## Cd3Ga2Si2As2P2S4 (P2)
r2SCAN results
average volume per atom: 23 Å³/atom